Computed values

[GGA-PBEsol] trigonal PdAg2Cu3Sn6 (No. 156): cell volume V (12 atoms) = 237.9 Å³, volume per atom = 19.82 Å³
[r²SCAN] trigonal ScAl2F9 (No. 164): cell volume V (12 atoms) = 157.1 Å³
[GGA-PBEsol] TlNa2AgO2 (I4mm): cell volume V = 207.3 Å³, number of formula units Z = 2
[MACE-MPA-0 (machine-learned potential)] tetragonal PtV2Si2 (No. 127): cell volume V = 136.6 Å³, number of atoms in the cell = 10